First-principles data

crystal; space group; functional; remark; result
WMoCuAl₉; P312; DFT-PBEsol; -; "unit-cell volume (12 atoms) 178.4 Å³; volume per atom 14.87 Å³"
OsSi4P4; P1; DFT (r2SCAN); -; "conventional cell volume 151.9 Å³; number of atoms in the cell 9"
La₂TcO₆; P2₁/c; DFT (r2SCAN); -; "volume of the unit cell (18 atoms) 266.0 Å³; volume per atom 14.78 Å³"
RbTl₃Br₈; C2/m; r²SCAN+rVV10; -; "cell volume V 915.1 Å³; number of formula units Z 2"
Hf₂TiN₂Cl₂; R3m; r²SCAN+rVV10; -; "volume of the conventional unit cell (hexagonal axes) 309.3 Å³; number of formula units Z 3; volume per atom 14.73 Å³"
Sr₂BiScO₆; P2₁/c; r²SCANh; -; "cell volume (Z = 2) 273.6 Å³; volume per atom 13.68 Å³"
Ca₄AgPd₃Zn₂; C2; DFT (r2SCAN); -; "unit cell volume 435.9 Å³; number of formula units Z 2"
thallium bismuth sulfide; R-3m; DFT (r2SCAN); -; cell volume (hexagonal axes, 12 atoms) 327.6 Å³
AcSbS₃; P2₁/c; r²SCAN+rVV10; -; "cell volume (20 atoms) 500.0 Å³; volume per atom 25.00 Å³"
indium; I4₁/amd; DFT-PBE; -; "volume of the conventional unit cell 113.7 Å³; number of atoms in the cell 4; volume per atom 28.43 Å³"
HfTeO₅; P2₁/c; DFT (r2SCAN); -; unit cell volume (Z = 4) 337.4 Å³
Cu2CdSiSe2Te2; Fmm2; MACE-MPA-0 (machine-learned potential); -; volume of the conventional unit cell (Z = 4) 833.3 Å³
Sc₂Ir₃Cu₆Zn₆; I4/mmm; DFT (r2SCAN); -; "unit cell volume 462.4 Å³; number of atoms in the cell 34"
YMgAl; Imma; OFR2; -; "volume of the unit cell 266.0 Å³; number of formula units Z 4; volume per atom 22.17 Å³"
ordered Ga₀.₅Al₀.₅N; P3m1; PET-OMat-S+D3(BJ) (machine-learned potential); -; "unit cell volume 131.4 Å³; number of atoms in the cell 12"
SrPtAl₂Si; I4mm; DFT (r2SCAN); -; "cell volume V (10 atoms) 196.3 Å³; volume per atom 19.63 Å³"
ordered Sr₂As₀.₅P₀.₅; Cmcm; OFR2; -; conventional cell volume (24 atoms) 745.0 Å³
Ti₂SbSe₆; C2/m; rev-vdW-DF2; -; "cell volume 431.6 Å³; number of formula units Z 2"
magnesium iodide; P-3m1; r²SCAN+rVV10; -; "cell volume 244.8 Å³; number of formula units Z 2; volume per atom 40.80 Å³"
TlFeSe₂; C2/m; DFT-PBEsol; "not the ground state; doubtful"; "cell volume V (Z = 4) 366.4 Å³; volume per atom 22.90 Å³"
CuMg₂InSe₄; Cm; hybrid DFT (HSE06); -; cell volume V (16 atoms) 411.2 Å³
NdNi2Sb2; P4/nmm; PET-OMat-S (machine-learned potential); -; conventional cell volume (10 atoms) 200.3 Å³
NbWC; P4/nmm; DFT (r2SCAN); -; "unit cell volume 78.62 Å³; number of atoms in the cell 6"
Ti₂PdN; P6₃/mmc; DFT-PBEsol; -; "cell volume 99.14 Å³; number of formula units Z 2"
Ag₅PdF₈; I-4; DFT (r2SCAN); -; "cell volume 373.5 Å³; number of atoms in the cell 28"
Hf₂GeN; P6₃/mmc; DFT (LDA); -; "unit cell volume 116.7 Å³; number of atoms in the cell 8; volume per atom 14.58 Å³"
Ba₆AsSe₂I₃; C2/m; r²SCAN+rVV10; -; "conventional cell volume 942.2 Å³; number of formula units Z 2"
MgIrO₄; Cmmm; PBE0; -; "conventional cell volume (Z = 2) 129.4 Å³; volume per atom 10.78 Å³"
MgMnGe₂O₆; R3; r²SCAN+U; -; unit cell volume (hexagonal axes, 30 atoms) 302.7 Å³
rutile-type ruthenium dioxide; -; AM05; -; "unit cell volume 61.60 Å³; number of formula units Z 2"
HfW₂AlN₄; P3m1; PET-OMat-S (machine-learned potential); -; "volume of the unit cell 98.10 Å³; number of atoms in the cell 8"
γ-zirconium monohydride; P4₂/mmc; DFT (r2SCAN); -; unit cell volume (4 atoms) 52.47 Å³